Ti4CSe5 [C2/m] by DFT-r2SCAN -> average atomic basin volume of titanium from Bader analysis 9.5 Å³, average atomic basin volume of carbon from Bader analysis 15.2 Å³, average atomic basin volume of selenium from Bader analysis 26.3 Å³
TlPa(BO3)2 [C2/c] by DFT-r2SCAN -> average atomic basin volume of thallium from Bader analysis 29.8 Å³, average atomic basin volume of protactinium from Bader analysis 16.0 Å³, average atomic basin volume of boron from Bader analysis 1.7 Å³, average atomic basin volume of oxygen from Bader analysis 16.6 Å³
UAu2B2C [I4/mmm] by MACE-MPA-0 (machine-learned potential) -> formation enthalpy 0.06 eV atom⁻¹
orthorhombic barium germanate, substitutional K impurity at the Ba site (KBa) by r2SCAN with HSE06 band edges -> zero-phonon transition energy for electron capture by the q = 0 defect 3.97 eV, dFC (electron capture, initial charge state 0) 1.25 eV, average phonon energy ⟨ħω⟩ for electron trapping at a defect of charge 0 52 meV, Huang–Rhys factor S (lower bound, electron capture, q = 0) 23.9, classical barrier for electron capture by multiphonon emission at a center of charge 0 1.48 eV, emission maximum assuming radiative electron capture by a center of charge 0 2.72 eV
NbSi [P2_13] by DFT-r2SCAN -> niobium 4d density of states at the Fermi energy per eV per niobium atom 0.58, silicon 3p density of states at the Fermi energy per eV per silicon atom 0.19
Au4InSb [P2/c], neutral In-on-Au antisite (site 2 of 2), 24-atom cell, from the pure elements by AM05 (remark: doubtful: it includes the strain energy of another functional's geometry) -> defect formation energy -0.01 eV
CuZn5 [R32] by HISS -> lowest zone-center optical phonon frequency (negative if imaginary) 97.93 1/cm
Ca4H6BrCl [C2/m] by DFT-PBEsol -> average volume per atom 14.0 Å^3/atom
YRh6Ga5 [Cmmm] by DFT-r2SCAN -> interband part of Im ε(ω) at a photon energy of 0.5 eV 27, interband part of Im ε(ω) at a photon energy of 0.75 eV 23, interband part of Im ε(ω) at a photon energy of 1 eV 28, interband part of Im ε(ω) at a photon energy of 1.25 eV 24, interband part of Im ε(ω) at a photon energy of 1.5 eV 19, interband part of Im ε(ω) at a photon energy of 2 eV 16
SrZnCr2O8 [R-3], at 300 K by DFT-r2SCAN -> 50% thermal conductivity accumulation frequency at 100 nm grain size 60 1/cm, 90% thermal conductivity accumulation frequency at 100 nm grain size 286 1/cm
Si0.4Al0.31Hf0.29O1.85 glass by r2SCAN+rVV10 (remark: a learned potential made the glass; this method failed its lab check; its conductivities tend to be low) -> κAF at 600 K 0.893 W/(m K)
Y4Bi3Sb [P2/c] by r2SCAN+rVV10 -> density of states at the Fermi level with spin-orbit coupling 0.14 per eV per atom
ZrIr2Cu [P4/mmm] by DFT-PBEsol -> formation enthalpy -0.55 eV atom⁻¹
WO3 [P-421m], (001) surface, ending in half a plane of O over W by DFT-r2SCAN -> surface relaxation Δz of the outer O atoms (relative to the slab center, outward positive) 0.13 angstrom
Ta5Si3 on Si(111), with segregated P by DFT-r2SCAN -> interface energy 1.20 J/m²
FrKTl2Cl8 [I-4] by r2SCAN+rVV10 -> calculated bandgap energy 2.85 eV
Cs2PdAs2 [Cmcm] by r2SCAN+rVV10 -> electric field gradient Vzz at As 14.0 ×10²¹ V/m², ηQ(As) 0.05, As NQCC (absolute value) 106 MHz, highest pure quadrupole resonance frequency of arsenic 52.8 MHz
Li2CuBrCl2 [Cmc2_1] by DFT-r2SCAN -> energy spacing of the two uppermost valence bands 0.00 eV
In3AlO6 [R-3], vacant Al site (VAl), Wyckoff site 3a, (x, y, z) = (0, 0, 0), atomic chemical potentials minimizing the defect formation energy by r2SCAN with HSE06 band edges (remark: further charges may be stable) -> formation energy at the VBM for charge state +2 4.76 eV, formation energy at the VBM for charge state +1 5.32 eV, formation energy at the VBM for charge state 0 6.68 eV, formation energy at the VBM for charge state -2 9.79 eV, formation energy at the VBM for charge state -3 11.97 eV
monoclinic BiSe2(100)/tetragonal BaTiO3(100) by r2SCAN+rVV10 -> ideal work of separation 0.68 J/m², minimum interfacial distance 2.30 angstrom, interface dipole potential step ΔV 0.40 eV
Ca10Pt7Ge3 [P6_3/mcm] by DFT-r2SCAN -> lightness (L*) 78, CIELAB a* (+ red, − green) 0.00, CIELAB yellow-blue coordinate b* 17, CIE 1976 a,b chroma 17
germyl chloride (GeH3Cl) [Cmc2_1], at 1 GPa by HSE06+D3 -> cell length a 6.916 angstrom, b-axis length 5.386 angstrom, c-axis lattice parameter 8.125 angstrom, density 2.438 g/cm³, average nearest-neighbour interatomic distance 1.650 angstrom, smallest first-neighbour distance of germanium 1.512 angstrom
Ni2Cu2Zn [C2/m] by DFT-r2SCAN -> width of the hyperbolic region 0.00 eV, mean imaginary part of the interband dielectric function from 800 to 2500 nm 28
SrLa2Co [P-3m1] by DFT-r2SCAN -> volume magnetization μ0M 0.032 T, spin polarisation at the Fermi level 26 %
Y4Bi2TeSe [P2/m] by r2SCAN+rVV10 -> density of states at the Fermi level 0.40 per eV per atom
SrMoNiP2 [I-4m2], (100) surface plane, thickness t = 7.8 Å by HISS (remark: doubtful: a missing or small moment may come from starting with too little spin, or none) -> electronic density of states near the Fermi level (within about 0.2 eV) 0.312 states/eV per atom
BaCuAg [I-4m2] by DFT-r2SCAN -> density of states at the Fermi level 0.48 per eV per atom
YCoGa3Ge [Cmcm], (100) surface plane, spin-restricted by DFT-r2SCAN -> surface formation energy 1.18 J/m²
Sr2ZnSbO6 [P2_1/c] by DFT-r2SCAN -> abs(m_spin) on O (SOC) 0.15 Bohr magnetons, total spin moment (SOC included) 1.00 μB per formula unit
Co2Al3Si [Pn-3m] by PBEsol+DMFT -> maximum dynamically screened moment of a d shell in the paramagnetic state 0.122 Bohr magnetons, maximum short-time (τ = 0) d-shell moment 1.290 Bohr magnetons, mass enhancement factor 1.219
MoSSe monolayer (Se side down) in contact with Bi(0001) by r2SCAN+rVV10 -> unrelaxed work of adhesion 0.281 J/m², vertical distance between the monolayer and the surface 3.418 angstrom, work function Φ of the contact 3.920 eV, vacuum level shift on adding the 2D layer 0.790 eV
BaCaPt4Bi2Sb2 [Pm], periodic 1/1 multilayer by DFT-r2SCAN -> electronic density of states near the Fermi level (within about 0.4 eV) 0.469 states/eV per atom